## TiVP [Pnma]
r²SCAN results
plasma frequency ω_p: 2.76 eV
√⟨v_F²⟩: 3.09 ×10⁵ m/s
ρ·λ: 21.2 ×10⁻¹⁶ Ω m²
smallest principal plasma frequency: 2.49 eV
max. plasma freq.: 2.92 eV
product of resistivity and electron mean free path along the most favourable axis: 19.2 ×10⁻¹⁶ Ω m²

## thallium(I) orthovanadate (Tl₃VO₄) [Imm2]
r²SCAN results
elastic constant C11: 66.9 GPa
elastic constant C12: 22.8 GPa
elastic constant C13: 17.3 GPa
elastic constant C22: 47.0 GPa
elastic constant C23: 18.0 GPa
elastic constant C33: 30.7 GPa

## RbMgCsF4 [I4mm]
GGA-PBEsol results
E_form: -3.10 eV/atom

## Sr2PdHfO6 [Fm-3m]
r²SCAN results
average volume per atom: 12.9 Å^3/atom

## SrRuAl₄ [Pmma]
r²SCAN results
mean interband ε″ (800–2500 nm): 18

## RbErO₂ [R3̄m]
r²SCAN results
d_NN(Er–O): 2.28 Å
d_NN(Rb–O): 2.90 Å

## ScPtCu₂ [I4/mmm]
r²SCAN results
V_zz(Sc): 2.21 ×10²¹ V/m²
EFG asymmetry (Sc): 0.00
magnitude of C_Q(Sc): 11.8 MHz
highest nuclear quadrupole resonance frequency of scandium: 2.52 MHz
V_zz(Cu): -1.34 ×10²¹ V/m²
EFG asymmetry (Cu): 0.00

## KRbAuBr₃Cl [Pm]
SOGGA11 results
E_form: -1.06 eV/atom

## Mg₁₄CuZn [P6̄m2]
r²SCAN results
volume-normalised absorption cross-section of a small spherical particle in water over 400–700 nm: 4.9 μm²/μm³
volume-normalised absorption cross-section of a small spherical particle in water over 700–1350 nm: 1.3 μm²/μm³

## SrCu₂Sn₂ [C2/m], +2% uniaxial strain along [001]
GGA-PBEsol results
average volume per atom: 21.9 Å^3/atom

## GdPtP [P6̄m2]
r²SCAN results
magnetic moment per atom: 2.41 μB per atom

## BaSr₂Al₂P₄ [C2/m]
r2SCAN+rVV10 results
elastic constant C11: 93.2 GPa
elastic constant C12: 29.8 GPa
elastic constant C13: 32.7 GPa
elastic constant C22: 105 GPa
elastic constant C23: 13.7 GPa
elastic constant C33: 43.3 GPa

## Sc₃AsS₂Se₄ [Cm], +2.25% uniaxial strain along [010], other dimensions held
r2SCAN+D3(BJ) results
total energy per atom referenced to zero strain: 4.008 meV/atom
uniaxial stress (tension positive): 2.461 GPa

## O3-NaRhO₂, at 300 K
r²SCAN results
frequency below which phonons contribute 50% of κ_L: 135 1/cm
frequency below which phonons contribute 90% of κ_L: 204 1/cm

## film of Pbca PdSe₂(001) on P2₁/c NdS₂(100)
r2SCAN+rVV10 with HSE06 band edges results
remark: 4f levels left out
VBO (PdSe₂ − NdS₂): 0.66 eV

## Rb₄YNp₃S₈ [R3̄m]
HSE results
calculated energy gap: 1.48 eV